Calculated properties

With r2SCAN+rVV10 with HSE06 band edges, we obtain for a lanthanum dopant on a bismuth site in alpha-Bi₂O₂(SeO₃) [Aem2, #39] (site 8d at 0.11 0.09 0.47) (remark: Its formation energy is below zero at every Fermi level, so either the crystal takes up this defect in bulk, or a competing phase that would limit it isn't listed) a unpaired electrons (charge +3) of 1, a unpaired electrons (charge +2) of 0.00 and a unpaired electrons (charge 0) of 0.00.
Calculations on Gd₂HfO₅ (gadolinium hafnium oxide) [Pnma, #62] with DFT (r2SCAN) yield an electron mass (along b) of 0.56 m_e, an electron mass (along c) of 0.60 m_e and an electron mass (along a) of 0.67 m_e.
Calculations on CaPtO₃ (calcium platinum oxide) [P6₃22, #182] with DFT (r2SCAN) yield an electron density of states mass of 13 m_e, an effective density of conduction states at 300 K of 1.2e+21 per cm³, a distance to the next conduction band of 0.00 eV, a hole mass of 3.2 m_e, a hole density of states mass of 9.7 m_e and an effective density of valence states at 300 K of 7.6e+20 per cm³.
Calculations on Ni₃SnSe₂S₂ [C2, #5] with DFT (r2SCAN) yield an elastic constant (C11) of 81.9 GPa, an elastic constant (C12) of 45.8 GPa, an elastic constant (C13) of 40.5 GPa, an elastic constant (C22) of 79.9 GPa, an elastic constant (C23) of 53.5 GPa and an elastic constant (C33) of 97.3 GPa.
With DFT (r2SCAN), we obtain for Ta2Pd3RhAl2 [I4mm] a volume of 14.9 Å³ per atom.
Calculations on Li3Sc3ZrS8 [R-3m] with DFT (r2SCAN) yield a quadrupole coupling size (Sc) of 0.335 MHz, a highest NQR line (Sc) of 0.068 MHz, a field gradient Vzz (Zr) of 0.27 ×10²¹ V/m², a field gradient's asymmetry (Zr) of 0.00, a quadrupole coupling size (Zr) of 1.15 MHz and a highest NQR line (Zr) of 0.344 MHz.
With DFT (r2SCAN), we obtain for Y2Rh5Al2Sn [P4/mbm] a reflectance (450 nm) of 41 %, a reflectance (550 nm) of 56 %, a reflectance (633 nm) of 59 % and a reflectance (650 nm) of 59 %.
Calculations on LiTl₂AgF₈ (lithium thallium silver fluoride) [P1̄, #2] with hybrid DFT (HSE06) yield a calculated least direct gap of 1.38 eV, a calculated band gap with spin-orbit coupling of 1.21 eV and a calculated least direct gap with spin-orbit coupling of 1.32 eV.
Calculations on V₄OF₁₁ [P1̄, #2] with hybrid DFT (HSE06) yield a sizes of the largest moments within atomic spheres (V) of 1.54 μB and a sizes of the largest moments within atomic spheres (O) of 0.16 μB.
Calculations on C10H11N3O3 [P-1] with r2SCAN+rVV10 yield an electron mass (along a) of 4.5 m_e, an electron mass (at 2° from the normal to the ac plane) of 6.5 m_e and an electron mass (at 4° from the normal to the ab plane) of 25 m_e.
Calculations on Y₆C₂O₃N [C2/m, #12] with DFT (r2SCAN) yield an electrons per atom (filled shells, Y 4d) of 1.7, a band centre from the Fermi level (filled shells, Y 4d) of -3.54 eV, an electrons per atom (filled shells, C 2p) of 3.4, a band centre from the Fermi level (filled shells, C 2p) of -2.09 eV, an electrons per atom (filled shells, O 2p) of 4.9 and a band centre from the Fermi level (filled shells, O 2p) of -5.59 eV.
With DFT (r2SCAN), we obtain for ZrSnTe (zirconium tin telluride) [P4/nmm, #129] a plasma energy (a) of 2.6 eV and a plasma energy (c) of 0.79 eV.